## Na₂CuAs (Cmcm, orthorhombic), at 300 kelvin
r²SCAN results
ω at 50% κph accumulation (100 nm grains): 58 cm^-1
ω at 90% κph accumulation (100 nm grains): 146 cm^-1